{"formula": "ordered Si3.5Ge0.5C3", "sg": "R3m, rhombohedral", "xc": "DFT-LDA", "density of electronic states g(E) within roughly 0.4 eV on either side of the Fermi level [states/eV per atom]": 0.140}
{"formula": "Mg2IrCu", "sg": "P4/mmm, tetragonal", "xc": "r2SCAN meta-GGA", "optical dielectric constant (real part, 633 nm)": -14, "imaginary part of the relative permittivity at 633 nm": 19}